We ran r2SCAN meta-GGA on Ba₂RhIr₃Sn₄ in P4̄m2, #115 and found that its abs. cross section per particle volume (small sphere in water, 400–700 nm) is 24 μm²/μm³ and its abs. cross section per particle volume (small sphere in water, 700–1350 nm) is 5.9 μm²/μm³.
When Rb(O₂)F₂ in P1̄, #2 is calculated with HSE06 hybrid DFT, the calculated band gap E_g is 2.3 eV.
When La2RhZnIn in P21/m is calculated with r2SCAN meta-GGA, the hyperbolic window width is 0.00 eV and the avg. Im ε_inter for λ from 800 to 2500 nm is 40.
When CaCr2O4 in Pnma is calculated with r2SCAN+U and HSE06, the static ε_r is 11.